{"compound": "Zn4Ni8Ca(1 0 0) slab", "space_group": "#139", "method": "r²SCAN", "remark": "on the Zn side of (100), next to Ni and Zn", "activation barrier Ea for dissociative adsorption of N2(g) calculated with the r2SCAN functional [eV]": 0.85}